First-principles data

* CaAlGeF (P4/nmm), T = 300 K: r2SCAN median speed of heat-carrying phonons along the lowest-κ direction 2.2 km/s, median lifetime of heat-carrying phonons along the direction of lowest thermal conductivity 16 ps